With HSE06 with spin–orbit coupling, we obtain for CB electrons in ReNCl$_{4}$ in I4, no. 79 a thermopower at 300 K for a doping level of 1e+18 cm⁻³ of -599 μV K⁻¹, a thermopower at 300 K for a doping level of 1e+19 cm⁻³ of -401 μV K⁻¹, a thermopower at 300 K for a doping level of 1e+20 cm⁻³ of -210 μV K⁻¹ and a thermopower at 300 K for a doping level of 1e+21 cm⁻³ of -69 μV K⁻¹.
Calculations on holes in Sr3MgPtO6 in R-3c with r²SCAN with spin–orbit coupling (remark: The holes are so heavy that they may hop rather than move in bands, which the calculation assumes) yield a thermopower at 300 K for a doping level of 1e+18 cm⁻³ of 749 μV K⁻¹, a thermopower at 300 K for a doping level of 1e+19 cm⁻³ of 551 μV K⁻¹, a thermopower at 300 K for a doping level of 1e+20 cm⁻³ of 352 μV K⁻¹ and a thermopower at 300 K for a doping level of 1e+21 cm⁻³ of 153 μV K⁻¹.
With HSE06 with spin–orbit coupling, we obtain for CB electrons in Sb$_{2}$SeS$_{2}$ in Pnma, no. 62 a thermopower at 300 K for a doping level of 1e+18 cm⁻³ of -501 μV K⁻¹, a thermopower at 300 K for a doping level of 1e+19 cm⁻³ of -310 μV K⁻¹, a thermopower at 300 K for a doping level of 1e+20 cm⁻³ of -163 μV K⁻¹ and a thermopower at 300 K for a doping level of 1e+21 cm⁻³ of -43 μV K⁻¹.
Calculations on hole transport in orthorhombic antiperovskite Ca$_{3}$SiO in Pnma, no. 62 with HSE06 with spin–orbit coupling yield a thermopower at 300 K for a doping level of 1e+18 cm⁻³ of 412 μV K⁻¹, a thermopower at 300 K for a doping level of 1e+19 cm⁻³ of 226 μV K⁻¹ and a thermopower at 300 K for a doping level of 1e+20 cm⁻³ of 79 μV K⁻¹.